DFT results

CaAlSiH (P3m1); r2SCAN + spin-orbit coupling (remark: The undoped crystal's own electrons and holes change the coefficient by 10 μV/K or more up to 10¹⁸ per cm³ at 600 K and up to 10¹⁹ at 900 K, and the second set's often at heavier doping and lower temperature too. Those values, of which some even have their sign reversed, hang on the gap, and on giving electrons and holes the same relaxation time. r2SCAN usually makes a gap too narrow. HSE06 gives these bands a gap of 0.89 eV); a-axis electrical conductivity per relaxation time σ/τ of the undoped material at 600 K: 0.019 ×10¹⁸ per Ω m s; a-axis electrical conductivity per relaxation time σ/τ of the undoped material at 900 K: 0.27 ×10¹⁸ per Ω m s; ratio of c-axis electrical conductivity to relaxation time at 600 K without doping: 0.0074 ×10¹⁸ per Ω m s; ratio of c-axis electrical conductivity to relaxation time at 900 K without doping: 0.10 ×10¹⁸ per Ω m s
KAg5S3 (P-62c), Ba on K's site, site 2a at 0 0 0; HSE06; (0/1+) thermodynamic transition level above the valence band edge: 1.18 eV; (0/1+) thermodynamic transition level below the conduction band edge: 0.03 eV
V4SnTe8 (F-43m); optPBE-vdW; mean atomic volume: 27 A^3/atom
Zr2Ni2Si3 (Cmcm); r2SCAN; free-carrier plasma frequency: 2.10 eV; Fermi velocity vF (rms): 2.58 ×10⁵ m/s; ρ0λ product: 33.7 ×10⁻¹⁶ Ω m²; minimum plasma energy ħω_p: 1.50 eV; largest principal plasma frequency: 2.35 eV; ρλ along the most favorable axis: 26.9 ×10⁻¹⁶ Ω m²